DFT results

Task: estimate the DFT-PBEsol result for B6C [R-3m, rhombohedral].
Answer: density of states within about 0.4 eV of the Fermi level 0.157 states/eV per atom

Task: estimate the DFT-r2SCAN result for Co substituting for Cu in RhNiCuZn [F-43m] (1 in 8).
Answer: density of states within about 0.4 eV of the Fermi level 0.814 states/eV per atom, spin polarisation near the Fermi level -48.63 %, net spin moment of the cell 7.598 μB and largest spin moment on one atom 2.368 μB